1. Bi2Se3/HfS2 vdW heterojunction: r²SCAN+rVV10 E_bind 13.5 meV/Å², interlayer distance 3.32 Å, dipole-induced potential step at the interface -0.0416 eV
2. GeBi2Te4 on CdI2: r²SCAN+rVV10 E_bind 11.22 meV/Å², interlayer distance 3.768 Å
3. MoTe2/MoSSe vdW heterojunction: r²SCAN+rVV10 E_bind 17.32 meV/Å², interlayer distance 3.743 Å, dipole-induced potential step at the interface -0.016 eV
4. PtSTe/W0.25Mo0.75Se2 vdW heterojunction: r²SCAN+rVV10 E_bind 16.02 meV/Å², interlayer distance 3.689 Å, dipole-induced potential step at the interface -0.095 eV
5. PtTe2/GaGeTe vdW heterojunction: r²SCAN+rVV10 E_bind 13.3 meV/Å², interlayer distance 3.85 Å, dipole-induced potential step at the interface 0.121 eV
6. ZrSSe/WSi2N4 vdW heterojunction: r²SCAN+rVV10 E_bind 16.71 meV/Å², interlayer distance 3.378 Å, dipole-induced potential step at the interface 0.14 eV
7. MgAl2S4/MoSTe vdW heterojunction: r²SCAN+rVV10 E_bind 14.7 meV/Å², interlayer distance 3.76 Å, dipole-induced potential step at the interface -0.0525 eV
8. MgBr2/MoSi2N4 vdW heterojunction: r²SCAN+rVV10 E_bind 14.0 meV/Å², interlayer distance 3.41 Å, dipole-induced potential step at the interface 0.00589 eV
9. SrFI/GaSe vdW heterojunction: r²SCAN+rVV10 E_bind 9.94 meV/Å², interlayer distance 3.73 Å, dipole-induced potential step at the interface -0.0423 eV
10. PtTe2/PtSeS vdW heterojunction: r²SCAN+rVV10 (remark: unreliable, as it has next to no gap) E_bind 15.32 meV/Å², interlayer distance 3.45 Å, dipole-induced potential step at the interface -0.319 eV
11. GaTe on MoTe2: r²SCAN+rVV10 E_bind 14.0 meV/Å², interlayer distance 3.89 Å, dipole-induced potential step at the interface -0.0122 eV
12. WSi2N4 on CdI2: r²SCAN+rVV10 E_bind 13.8 meV/Å², interlayer distance 3.53 Å, dipole-induced potential step at the interface -0.0677 eV
13. GaSe/MoTeS vdW heterojunction: r²SCAN+rVV10 E_bind 14.86 meV/Å², interlayer distance 3.37 Å, dipole-induced potential step at the interface -0.105 eV
14. CF/arsenene vdW heterojunction: r²SCAN+rVV10 E_bind 12.0 meV/Å², interlayer distance 3.19 Å
15. MoSe2/ZrSSe vdW heterojunction: r²SCAN+rVV10 E_bind 15.6 meV/Å², interlayer distance 3.49 Å, dipole-induced potential step at the interface -0.0860 eV
16. PbBi2Te4 on SnSe2: r²SCAN+rVV10 E_bind 13.36 meV/Å², interlayer distance 3.492 Å, dipole-induced potential step at the interface -0.124 eV